orthorhombic Zn5Cu6V [Cmmm, #65] by r²SCAN => ω_p 3.57 eV, root-mean-square Fermi velocity 4.72 ×10⁵ m/s, ρ_0λ product 20.1 ×10⁻¹⁶ Ω m², smallest intraband plasma frequency 3.37 eV, largest principal plasma frequency 3.73 eV, ρλ product along the best axis 17.5 ×10⁻¹⁶ Ω m²